First-principles data

Within r2SCAN meta-GGA, D022 TaPd3 (No. 139) (+3% biaxial (001) strain at constant perpendicular cell length) is found to have a lowest optical-branch frequency at the BZ center (negative for an imaginary mode) of 94.58 cm⁻¹.